First-principles data

Q: What does r²SCAN+rVV10 give for ZrNbS3 (space group #8)?
A: The volume of the unit cell is 378.2 Å³ and the number of atoms in the cell is 20.

Task: estimate the MS-PBEl result for LuScTa2O8 (space group #3).
Answer: volume of the unit cell (Z = 1) 147.8 Å³

Task: estimate the DFT (r2SCAN) result for Be4SiO3N2 (space group Cmc21).
Answer: volume of the unit cell (Z = 4) 299.2 Å³

Q: What does r²SCAN+rVV10 give for Hf2Br3Cl3 (space group #189)?
A: The volume of the unit cell is 226.2 Å³ and the number of formula units Z is 1.